DFT results

| compound | space group | method | result |
|---|---|---|---|
| Rb2UI4F2 | C2/m | r2SCAN+U | electron m* (∥ b) 50 mₑ |
| orthorhombic NaCuCd₂F₈ | Cmmm, No. 65 | r2SCAN meta-GGA | electron effective mass along [100] 5.6 mₑ; electron m* (∥ b) 6.2 mₑ; electron effective mass along c 41 mₑ |